r2SCAN+rVV10 gives P41212 SiO2(100) on Pnnm In4Se3(010) a shortest interfacial contact distance of 2.04 Å.
r2SCAN gives fergusonite lutetium niobate a principal component of the electric field gradient at the lutetium site of 5.45 ×10²¹ V/m², an asymmetry parameter of the electric field gradient at Lu of 0.49, an unsigned quadrupole coupling constant (QCC) of Lu of 460 MHz, a highest NQR transition frequency for Lu of 96.1 MHz, a principal component of the electric field gradient at the niobium site of -9.87 ×10²¹ V/m² and an asymmetry parameter of the electric field gradient at Nb of 0.62.
r2SCAN+U gives GaInNi<sub>2</sub>O<sub>5</sub> (P2<sub>1</sub>/c) a density ρ of 7.04 g/cm^3 and an energy above the lowest-energy combination of other phases of 77 meV per atom.
r2SCAN with spin–orbit coupling gives conduction-band electrons in ZnBiO<sub>2</sub>F (P4mm) a 300 K Seebeck coefficient when doped to 1e+18 carriers per cubic centimeter of -412 μV/K, a 300 K Seebeck coefficient when doped to 1e+19 carriers per cubic centimeter of -217 μV/K and a 300 K Seebeck coefficient when doped to 1e+20 carriers per cubic centimeter of -64 μV/K.
HSE06 gives a Ga-on-As antisite defect neighboring an As monovacancy (Ga<sub>As</sub>–V<sub>As</sub>) in gallium arsenide (remark: Ga_As–v_As can rearrange into a lower defect) a total spin moment for q = +2 of 1 μ_B, a total spin moment for q = +1 of 0 μ_B, a total spin moment for q = 0 of 1 μ_B and a total spin moment for q = -1 of 0 μ_B.
r2SCAN gives PdNi<sub>5</sub>P<sub>2</sub> (Immm) a volume of 11.6 Å³ per atom.
r2SCAN+rVV10 predicts that cotunnite-type stannous chloride (Pnma) has an elastic modulus c<sub>11</sub> of 33.9 GPa, an elastic modulus c<sub>12</sub> of 23.8 GPa, an elastic modulus c<sub>13</sub> of 6.7 GPa, an elastic modulus c<sub>22</sub> of 44.0 GPa, an elastic modulus c<sub>23</sub> of 18.1 GPa and an elastic modulus c<sub>33</sub> of 29.4 GPa.
r2SCAN+rVV10 predicts that orthorhombic SrCaGe(101) on a tetragonal Ca<sub>2</sub>ZnN<sub>2</sub>(110) substrate has a work per unit area to separate the interface into two free surfaces of 1.18 J/m^2, a shortest interfacial contact distance of 2.08 Å and an interface dipole potential step ΔV of -0.73 eV.
r2SCAN+U gives NpRb<sub>4</sub>O<sub>5</sub> (I4) a Np-projected spin moment magnitude from a calculation with spin-orbit coupling of 0.92 μ_B.
r2SCAN predicts that HfSe3 (P21/m) (-1% biaxial strain in the (001) plane) has a median optical transition energy E<sub>med</sub> of 4.381 eV.
PBEsol predicts that HfGe<sub>3</sub>Zr<sub>4</sub>N<sub>2</sub> (Fmmm) has a θ<sub>D</sub> from the mean sound velocity of 323.3 K.
r2SCAN predicts that GaMoTiC (P-6m2) has a plasma energy of 3.45 eV, an rms electron group velocity at E<sub>F</sub> of 3.54 ×10⁵ m/s, a figure of merit ρ<sub>0λ</sub> of 16.3 ×10⁻¹⁶ Ω m², a ħω_p,min of 1.96 eV, a ħω_p (max) of 3.99 eV and a best-axis ρλ of 12.9 ×10⁻¹⁶ Ω m².
r2SCAN+U predicts that Mg2MnHfO6 (R3) has an E<sub>hull</sub> of 83 meV per atom, a density ρ of 6.02 g/cm^3 and an E<sub>form</sub> (SOC) of -2.905 eV/atom.
HSE06 predicts that C19H17NaO19Zn3 (P1) has a calculated bandgap energy of 4.73 eV.
HSE06 gives InAgAu<sub>4</sub> (C2/m) (-0.8% uniaxial strain parallel to [001]) a lowest Γ-point phonon frequency excluding acoustic modes (imaginary reported as negative) of 40.87 cm-1.
r2SCAN gives chalcopyrite BeSiAs<sub>2</sub> an E<sub>f</sub> of -0.30 eV/atom.
r2SCAN+rVV10 predicts that palladium iodate (Pbca) has a density of states effective mass of holes of 10 mₑ, a valence band effective density of states N<sub>v</sub> at room temperature of 8e+20 cm⁻³ and an energy spacing of the two uppermost valence bands of 0.00 eV.
vdW-DF2 predicts that Sn2Ge3Se5 (Immm) has an E<sub>f</sub> of -0.34 eV/atom.
rVV10 gives Ge<sub>2</sub>Bi<sub>2</sub>S<sub>2</sub>Te<sub>3</sub> (R3m) (remark: doubtful: two programs disagree under rVV10) a hole eff. mass (directional harmonic avg.) of 1.399 mₑ.
r2SCAN+rVV10 predicts that Ga<sub>2</sub>Cs<sub>2</sub>As<sub>2</sub>O (C2/m) (for T = 300 K) has a median speed of the phonons responsible for heat conduction along the easiest heat-flow direction of 1.5 km/s and a median lifetime of the phonons responsible for heat conduction along the easiest heat-flow direction of 14 ps.
r2SCAN predicts that SnAl<sub>2</sub>Si<sub>2</sub> (Amm2) has a density ρ of 3.64 g/cm^3, an energy above the lowest-energy combination of other phases of 70 meV per atom, a cohesive energy (E<sub>coh</sub>) of 3.89 eV/atom and a density of states at the Fermi level of 0.24 per eV per atom.
r2SCAN gives Al<sub>5</sub>NiMnHf (I4mm) a volume of 14.8 Å³ per atom.
r2SCAN predicts that a (011)-oriented surface of KAgNO<sub>3</sub>F (P2<sub>1</sub>2<sub>1</sub>2<sub>1</sub>) has a surface ionization potential of 5.18 eV.
r2SCAN with spin–orbit coupling gives conduction-band electrons in SnPbTe<sub>2</sub> (R-3m) (remark: The undoped crystal's own electrons and holes change the coefficient by 10 μV/K or more up to 10¹⁸ per cm³ at 300 K, up to 10¹⁹ at 600 K and up to 10²⁰ at 900 K, and the second set's often at heavier doping and lower temperature too. Those values, of which some even have their sign reversed, hang on the gap, and on giving electrons and holes the same relaxation time. r2SCAN usually makes a gap too narrow. HSE06 gives these bands a gap of 0.06 eV) a maximum PF/τ at room temperature of 19 ×10¹⁰ W/(m K² s), a maximum PF/τ at 600 K of 67 ×10¹⁰ W/(m K² s) and a maximum PF/τ at 900 K of 130 ×10¹⁰ W/(m K² s).